First-principles data

formula & space group & system & theory & median mean free path of heat carriers [nm] & median velocity of the phonons responsible for heat conduction [km s⁻¹] & median heat-carrier lifetime [ps] \\
\hline
KZn4Sb3O12 & R3 & at 600 K & DFT-r2SCAN & 35 & 2.9 & 9.3 \\
Mn$_2$ZrGe$_4$O$_{12}$ & P4/nbm, no. 125 & 600 K & r2SCAN+U & 14 & 3.2 & 3.6 \\
BaNd$_2$ZnO$_5$ & I4/mcm, no. 140 & 300 K & DFT-r2SCAN & 18 & 2.6 & 6.5 \\
Ca$_3$P$_4$ & Fdd2, no. 43 & 600 K & DFT-r2SCAN & 14 & 3.4 & 3.9 \\
K$_2$AgSb & Cmcm, no. 63 & 300 K & r2SCAN+rVV10 & 18 & 1.7 & 9.3 \\
Ra$_2$PbO$_4$ & I4/mmm, no. 139 & 300 K & DFT-r2SCAN & 24 & 2.0 & 12 \\
B20 FeGe & P213 & at 600 K & DFT-r2SCAN & 12 & 2.7 & 3.4 \\
sillenite-type Bi$_{12}$SiO$_{20}$ & - & 300 K & DFT-r2SCAN & 10 & 1.5 & 5.5 \\